DFT results

When MgPt7 [Fm-3m] is calculated with r²SCAN, the unit-cell volume (32 atoms) is 487.0 Å³ and the volume per atom is 15.22 Å³.
We ran r²SCAN on RuV2Ti [Immm] and found that its unit-cell volume (8 atoms) is 111.3 Å³ and its volume per atom is 13.91 Å³.
We ran HSE on KAlSeS [P1] and found that its unit-cell volume is 469.1 Å³ and its number of formula units Z is 4.
When AlGa3O6 [R3] is calculated with r2SCAN+rVV10, the unit-cell volume (hexagonal axes) is 278.6 Å³, the number of formula units Z is 3 and the volume per atom is 9.287 Å³.